Calculated properties

intermetallic V4WMn3 (P4/mmm) by r2SCAN => energy above hull (E_hull) 23 meV per atom, cohesive energy 4.71 eV per atom, N(EF) 0.42 per eV per atom, bare electronic specific heat coefficient γ 8.00 mJ/(mol K²), theoretical density 8.45 g/cm³, ΔHf (incl. SOC) -0.163 eV per atom
CuZnTe2 (I-42d) by r²SCAN+rVV10 => energy above hull (E_hull) 51 meV per atom, cohesive energy 2.96 eV per atom, N(EF) 0.63 per eV per atom, bare electronic specific heat coefficient γ 5.96 mJ/(mol K²), theoretical density 6.09 g/cm³, ΔHf (incl. SOC) -0.250 eV per atom
intermetallic Mg3Pd13 (Amm2) by r2SCAN => energy above hull (E_hull) 15 meV per atom, cohesive energy 4.01 eV per atom, N(EF) 0.87 per eV per atom, bare electronic specific heat coefficient γ 32.8 mJ/(mol K²), theoretical density 10 g/cm³
ScRu4ZnGa2 (P4/mmm) by r2SCAN => energy above hull (E_hull) 69 meV per atom, cohesive energy 4.87 eV per atom, N(EF) 0.77 per eV per atom, bare electronic specific heat coefficient γ 14.48 mJ/(mol K²), theoretical density 9.59 g/cm³
Pd8CuSb2 (palladium copper antimonide) (Immm) by r2SCAN => energy above hull (E_hull) 15 meV per atom, cohesive energy 4.12 eV per atom, N(EF) 0.31 per eV per atom, bare electronic specific heat coefficient γ 8.1 mJ/(mol K²), theoretical density 10.86 g/cm³, ΔHf (incl. SOC) -0.319 eV per atom
intermetallic YNi3Cu2 (P6/mmm) by r2SCAN => energy above hull (E_hull) 6 meV per atom, cohesive energy 4.56 eV per atom, N(EF) 0.65 per eV per atom, bare electronic specific heat coefficient γ 9.18 mJ/(mol K²), theoretical density 7.95 g/cm³
PbSn3Po4 (Cmmm) by r²SCAN+rVV10 => energy above hull (E_hull) 8 meV per atom, cohesive energy 3.10 eV per atom, N(EF) 0.007 per eV per atom, bare electronic specific heat coefficient γ 0.128 mJ/(mol K²), theoretical density 8.43 g/cm³, ΔHf (incl. SOC) -0.102 eV per atom
intermetallic Ca3Zn2 (P4_2/mnm) by r2SCAN => energy above hull (E_hull) 8 meV per atom, cohesive energy 2.03 eV per atom, N(EF) 0.52 per eV per atom, bare electronic specific heat coefficient γ 6.10 mJ/(mol K²), theoretical density 3.01 g/cm³